## face-centered cubic tungsten
PBEsol results
volume of the conventional unit cell (4 atoms): 63.87 Å³
volume per atom: 15.97 Å³

## cubic CsPbI3 (cesium lead iodide) [No. 221]
PET-OMat-S (machine-learned potential) results
volume of the conventional unit cell: 261.6 Å³
number of formula units Z: 1
volume per atom: 52.31 Å³